HSE06 hybrid DFT predicts that YIn3N4 in No. 8 has a volume of 16.1 Å³/atom.
r2SCAN+rVV10 predicts that MgSeO3·6H2O in No. 146 has a volume of 8.6 Å³/atom.
r2SCAN meta-GGA gives Co7Rh in No. 187 a volume of 11.2 Å³/atom.
HSE12 gives AuRh7 in No. 225 a volume of 13.9 Å³/atom.
r2SCAN meta-GGA gives Pd3Au2Ga in No. 65 a volume of 15.6 Å³/atom.
DFT (PBEsol) predicts that BaSnF6 (barium hexafluorostannate) in No. 225 has a volume of 23.4 Å³/atom.
PET-OMat-S (machine-learned potential) gives MgZnBiSbN4 in No. 7 (biaxial ε_∥ = +2%, (001) plane) a volume of 15.4 Å³/atom.
r2SCAN meta-GGA predicts that HfZrB2 in P4/mmm has a volume of 14.4 Å³/atom.
r2SCAN+rVV10 gives Sr3Rh in No. 63 a volume of 36.6 Å³/atom.
r2SCAN meta-GGA gives LaYAl in P-6m2 a volume of 28.7 Å³/atom.
r2SCAN+U predicts that Cu3(TeO3)Cl3 in No. 2 has a volume of 17.5 Å³/atom.
r2SCAN meta-GGA gives MoPd5Cu4 in No. 123 a volume of 13.6 Å³/atom.